{"formula": "YP₅O₁₄", "sg": "P1", "xc": "r2SCAN meta-GGA", "enthalpy of formation [eV/atom]": -2.53}
{"formula": "RuRhPd", "sg": "P4/nmm", "xc": "r2SCAN meta-GGA", "Im ε_inter at ħω = 0.5 eV": 257, "Im ε_inter at ħω = 0.75 eV": 145, "Im ε_inter at ħω = 1 eV": 90, "Im ε_inter at ħω = 1.25 eV": 62, "Im ε_inter at ħω = 1.5 eV": 47, "Im ε_inter at ħω = 2 eV": 28}
{"formula": "Na₃Zn₄InF₁₂ (sodium zinc indium fluoride)", "sg": "Im-3", "xc": "r2SCAN+rVV10", "ρ_calc [g/cm^3]": 4.62, "energy relative to competing phases [meV/atom]": 29, "cohesive energy of the solid [eV/atom]": 3.83}
{"formula": "HoAsSe", "sg": "Pnma", "case": "T = 300 K", "xc": "r2SCAN meta-GGA", "cubic anharmonic force as a percentage of the harmonic force at classical thermal displacements": 17, "% of heat-carrying phonon scattering from 4ph processes": 9, "wave-like tunneling share of κ_L in percent": 2}
{"formula": "NaMoIO₆", "sg": "P2₁2₁2", "xc": "DD-r2SCANH with spin-orbit coupling", "lowest direct band-to-band transition energy minus band gap in DD-r2SCANH [eV]": 0.03}
{"formula": "Sc₃Si₅ in contact with AlGaN₂ (000-1)", "xc": "r2SCAN meta-GGA", "γ_int [J m-2]": 0.40}
{"formula": "berlinite (AlPO4)", "sg": "P3121", "case": "interstitial Li, in the growth that favours it most", "xc": "r2SCAN with HSE06 band edges", "remark": "further charges may be stable", "formation energy in the +1 charge state with the Fermi level at the valence band maximum [eV]": -3.49, "formation energy in the 0 charge state with the Fermi level at the valence band maximum [eV]": 2.46}
{"formula": "AcCdSbO", "sg": "P4/nmm", "xc": "r2SCAN shifted to the HSE06 gap", "calculated absorption onset relative to the band gap [eV]": 0.75, "photon energy hν at the 10 per micron onset of direct absorption [eV]": 2.60, "direct absorption coefficient at 589 nm [per μm]": 1.6, "theoretical maximum power conversion efficiency of a 0.5 μm thick solar cell from direct absorption [%]": 12.6}